First-principles data

Within r²SCAN+DMFT at 600 K with a fixed double counting, Co$_{5}$Ti$_{7}$N$_{6}$ (space group P4/mmm) (double counting: fixed, bands: r2scan, kelvin: 600) is found to have a magnetic-ion PDOS normalized to the total DOS at the poorer DMFT gap edge (0 when the gap is absent or determined by a wide band) of 0.00 %.

lammerite (Cu$_{3}$(AsO$_{4}$)$_{2}$) was studied in r²SCAN+DMFT at 600 K, where its magnetic-ion PDOS normalized to the total DOS at the poorer DMFT gap edge (0 when the gap is absent or determined by a wide band) equals 47 %.